Computed values

Task: estimate the r2SCAN+rVV10 result for Ba₂CaYTe₄ (space group P2/m, no. 10).
Answer: C44 37.1 GPa, C55 36.2 GPa, C66 25.1 GPa, C15 -14.5 GPa, C25 15.1 GPa and C35 -0.3 GPa

Q: What does DFT-r2SCAN give for Ta₃B₂P (space group P6₃/mmc, no. 194)?
A: The small-sphere absorption in water over the 400–700 nm range is 11 μm²/μm³ and the small-sphere absorption in water over the 700–1350 nm range is 4.7 μm²/μm³.

Q: What does vdW-DF-cx give for CuSbF₆ (space group R3̄, no. 148)?
A: The density of states N(E) averaged over approximately EF ± 0.4 eV is 0.386 states/eV per atom and the highest spin magnetic moment among all atomic sites is 0.030 μB.

Q: What does DFT-r2SCAN give for RuAl₈ (space group I4/mmm, no. 139)?
A: The ruthenium 4d occupation number per atom is 7.6, the occupied Ru 4d band center relative to the Fermi level is -2.69 eV, the aluminum 3p occupation number per atom is 2.1 and the occupied Al 3p band center relative to the Fermi level is -4.51 eV.

Q: What does optB86b-vdW give for IrSn (space group P3̄m1, no. 164)?
A: The density of states N(E) averaged over approximately EF ± 0.4 eV is 0.429 states/eV per atom.

Task: estimate the DFT-r2SCAN result for LaCuNb2O7Cl (space group Pbam).
Answer: computed lowest direct bandgap 1.08 eV

Task: estimate the DFT-r2SCAN result for SrPt₂O₄ (space group P1̄, no. 2).
Answer: volume 13.3 A^3/atom

Q: What does r2SCAN shifted to the HSE06 gap give for Na2ThGeS4 (space group P2/m)?
A: The computed onset–gap separation (E_onset − E_gap) is 0.76 eV, the lowest photon energy with direct absorption coefficient α_dir ≥ 10 μm⁻¹ is 3.34 eV, the linear absorption coefficient (direct transitions, 589 nm) is 0.00 per μm and the photovoltaic efficiency limit of a 0.5 μm film from direct optical transitions is 4.4 %.

Task: estimate the r2SCAN+rVV10 result for KCaTbBr₆ (space group P3̄1c, no. 163).
Answer: electron density-of-states effective mass 7.0 m_e, effective density of states at the conduction band edge at room temperature 4.6e+20 cm⁻³, energy separation to the next conduction band 0.00 eV, hole effective mass 3.2 m_e, density of states effective mass of holes 8.0 m_e and Nv at room temperature 5.7e+20 cm⁻³

Q: What does r2SCAN with HSE06 band edges give for a vanadium-site vacancy in α-Mg₂V₂O₇ (space group P2₁/c, no. 14) (Wyck. 4e, frac. coords 0.36 0.74 0.03, defect's lowest-energy growth limit) (remark: further charges may be stable)?
A: The ΔHf (EF = E_VBM + Eg/2) is 4.98 eV.

Task: estimate the DFT-r2SCAN result for paolovite (Pd₂Sn).
Answer: λe-ph 0.37, proportion of the total e-ph coupling strength λ carried by the three lowest-lying branches 31 %, Tc 0.00 K, superconducting critical temperature Tc (anisotropic calculation) 0.00 K, electronic heat capacity coefficient renormalised by electron-phonon coupling 3.5 mJ/(K² mol of formula units) and electronic density of states N(EF) for both spin directions 0.36 per eV per atom
When it is measured, the superconducting temperature is 0.41 K (C37).

Q: What does PBE0 give for a pair made of O-site S and Hf-site Ca in m-HfO₂ (remark: the host may rearrange around Ca_Hf–S_O(+6); Ca_Hf–S_O(+6) may not be converged; Ca_Hf–S_O(+4) may not be converged)?
A: The (6+/4+) transition level above the valence band is 0.77 eV.